First-principles data

| Crystal | Space group | Case | Theory | Result |
|---|---|---|---|---|
| NaGaO2 (sodium gallium oxide) | Pbca | cobalt interstitial defect (Co(i)) | DFT-r2SCAN | binding energy of one added Co atom -3.96 eV; volume that one added Co atom takes up 15.4 Å³; change of the cell's net moment with one Co atom added 1.17 μB |
| Ta2MoCr | P4/mmm | - | DFT-r2SCAN | states at the Fermi level 0.87 per eV per atom |